At the r²SCAN level, cubic Ti6IrAu (Pm-3, #200) shows a Re(ε) at 633 nm of -9.7 and an imaginary relative permittivity (2nk) at 633 nm of 24.
According to r2SCAN+rVV10, Ba2MgP2 (Ibam) has a bulk modulus K of 45 GPa.
At the r²SCAN level, AgSnSbS4 (Imma) shows an average Bader volume per Ag atom of 23.4 Å3, an average Bader volume per Sn atom of 15.2 Å3, an average Bader volume per Sb atom of 20.3 Å3 and an average Bader volume per S atom of 27.2 Å3.
According to r²SCAN, tetragonal Zr2ZnAl (P4/mmm, #123) has a Zn quadrupolar coupling constant C_Q (absolute value) of 11.4 MHz, a highest Zn NQR frequency of 3.42 MHz, an Al-site V_zz of -2.00 ×10²¹ V/m², an asymmetry parameter of the electric field gradient at Al of 0.00, an Al quadrupolar coupling constant C_Q (absolute value) of 7.11 MHz and a highest Al NQR frequency of 2.13 MHz.
According to r2SCAN+rVV10, a film of Pb(001) on CaMoO4(112) (remark: this method failed a lab check: a work of adhesion's change between two substrates) has a reversible work per unit area to separate the interface into two free surfaces of 0.36 J/m², a work of adhesion (limited to the metal's work of cohesion) of 0.36 J/m² and a contact angle θ of 103 °.
According to RPBE, the tetragonal Zr4In2N (001) surface (I41/amd, #141) has a nitrogen adsorption energy calculated with the RPBE functional of -1.34 eV.
According to r2SCAN+rVV10, monoclinic LiBH4·H2O (P21/c, #14) has a Li-site V_zz of 0.102 ×10²¹ V/m², an asymmetry parameter of the electric field gradient at Li of 0.28, a Li quadrupolar coupling constant C_Q (absolute value) of 0.098 MHz, a highest Li NQR frequency of 0.050 MHz, a B-site V_zz of 0.187 ×10²¹ V/m² and an asymmetry parameter of the electric field gradient at B of 0.70.
According to r2SCAN+rVV10, rhombohedral Ba2NiRh (R3m, #160) has an on-site magnetic moment m_Ni of 0.08 Bohr magnetons and an on-site magnetic moment m_Rh of 0.04 Bohr magnetons.
According to r2SCAN+rVV10, hexagonal TlCu(CO3)(OH) (P63/m, #176) has an elastic constant C11 of 50.1 GPa, an elastic constant C12 of 15.7 GPa, an elastic constant C13 of 27.9 GPa, an elastic constant C33 of 68.1 GPa and an elastic constant C44 of 22.1 GPa.
According to BEEF-vdW, monoclinic ZrTi4Ir (C2/m, #12) has a D(E) averaged from about 0.2 eV below to about 0.2 eV above E_F of 1.252 states/eV per atom.
According to r²SCAN, RuAsTe (P21/c) has a √⟨u²⟩ per Cartesian component for Ru at 298 K of 0.053 Å, a √⟨u²⟩ per Cartesian component for As at 298 K of 0.062 Å and a √⟨u²⟩ per Cartesian component for Te at 298 K of 0.060 Å.
At the r2SCAN + spin-orbit coupling level, trigonal NaMgTeI (P3m1, #156) shows a r2SCAN-calculated gap including spin-orbit effects of 3.08 eV.